Calculated properties

With an optimally tuned hybrid (PBE-based, with a spin-orbit correction), we obtain for LiThON (R-3m, No. 166) a calculated excess of the least direct gap over the band gap, by the optimally tuned hybrid of 0.08 eV.